Calculated properties

## C11H18N8O3 [Pmn21, No. 31]
DFT-HSE06 results
calculated band gap: 4.85 eV

## TaMoRu2Si2 [Pmm2], 1 + 1 superlattice
DFT-HSE06 results
calculated band gap: 0.00 eV